Computed values

manganese chromium titanium oxide Mn3Cr3Ti2O16 (P1) | r2SCAN+U | mean Bader atomic volume of manganese: 6.7 Å^3 | mean Bader atomic volume of chromium: 6.9 Å^3 | mean Bader atomic volume of titanium: 6.9 Å^3 | mean Bader atomic volume of oxygen: 12.4 Å^3
GeSi3 (R-3), +0.5% uniaxial strain along [0001] | r²SCAN | ⟨ε_⊥⟩: -0.097 %
tungsten oxide WO3 (P4/nmm) | HSE | calculated band gap: 1.74 eV [measured: WO3 (P21/c): band gap 2.6 eV]
intermetallic Rb2In3 (I4/mmm) | r²SCAN | modulus of elasticity in shear: 12 GPa | Young's modulus: 31 GPa
intermetallic ScPdAuZn(110) slab (F-43m), thickness t = 9.0 Å | HISS+SOC | WF: 4.16 eV
lithium manganese tin bromide Li2MnSnBr6 (R3) | r2SCAN+U+rVV10 | in-plane (ab) hole effective mass: 1.5 m₀ | effective hole mass along the crystallographic c axis: 3.0 m₀
TiO2(101) (I41/amd) with an YbIn(110) overlayer | r2SCAN+rVV10 (remark: this method failed a lab check: work of separation) | work of separation: 1.92 J/m²
Cd0.257Zn0.743Se (F-43m), random alloy | HSE | calculated band gap: 2.15 eV
InBa2O3Br (P4/nmm), p-type conduction | r2SCAN with spin–orbit coupling | Seebeck coefficient S at T = 600 K and doping concentration 1e+18 cm⁻³: 614 μV/K | Seebeck coefficient S at T = 600 K and doping concentration 1e+19 cm⁻³: 416 μV/K | Seebeck coefficient S at T = 600 K and doping concentration 1e+20 cm⁻³: 220 μV/K | Seebeck coefficient S at T = 600 K and doping concentration 1e+21 cm⁻³: 73 μV/K
rhodium arsenide RhAs2 (P21/c), As-site O, Wyckoff 4e, x = 0.16, y = 0.13, z = 0.82 | r2SCAN with HSE06 band edges (remark: further charges may be stable) | E_ZPL (electron capture, initial charge +1): 0.44 eV | relaxation energy for electron capture in charge state +1: 0.22 eV | mean phonon energy of the q → q − 1 electron-capture transition with q = +1: 26 meV | lower bound on the HR factor for electron capture at charge +1: 8.4 | classical activation energy for non-radiative electron capture by a centre of charge +1: 0.06 eV
stillwellite-type PrGeBO5 (P31) | r2SCAN+rVV10 (remark: 4f moments left out) | net spin moment: 0.00 μB/atom
lanthanum nickel carbide La4Ni3C5 (C2/m) | r²SCAN | stiffness coefficient c46: -5.9 GPa